Simulation summary

Ga1 Nb6 Pd1 in Pm-3
functional: r2SCAN meta-GGA
unit cell volume: 138.1 Å³
number of formula units Z: 1

Mo2 Ti2 V5 in C2/m
functional: r2SCAN meta-GGA
unit cell volume: 267.5 Å³
number of atoms in the cell: 18

RbRhTe2 in R-3m
functional: DFT (PBEsol)
volume of the conventional unit cell (hexagonal axes): 342.6 Å³
number of atoms in the cell: 12

HfPb in Pm-3m
functional: DFT (PBE)
unit cell volume (2 atoms): 47.40 Å³

As2 Hg1 La5 O1 in I4/mcm
functional: r2SCAN meta-GGA
volume of the conventional unit cell (36 atoms): 1003 Å³

S3 Se5 Zn8 in R3m
functional: SevenNet-l3i5 (machine-learned potential)
volume of the conventional unit cell (hexagonal axes): 1073 Å³
number of atoms in the cell: 48

Hf1 O6 Pb1 Sr2 in Pmm2
functional: DFT (PBE)
unit cell volume (10 atoms): 150.7 Å³
volume per atom: 15.07 Å³

Au2 Mg1 Si1 Te4 in I-4
functional: optB88-vdW
cell volume V: 510.5 Å³
number of atoms in the cell: 16
volume per atom: 31.91 Å³

ZrTi2SnTe8 in C2/m
functional: PBE+D3(BJ)
volume of the unit cell: 673.7 Å³
number of atoms in the cell: 24
volume per atom: 28.07 Å³

FeSi-type MnSi
functional: r2SCAN meta-GGA
volume of the unit cell (Z = 4): 94.56 Å³

Ba2 Ir1 O6 Sr1 in Fm-3m
functional: MACE-MPA-0 (machine-learned potential)
cell volume (40 atoms): 651.4 Å³

Bi1 Cl1 Fe1 in Pmn2_1
functional: DFT (PBEsol)
volume of the unit cell (6 atoms): 125.6 Å³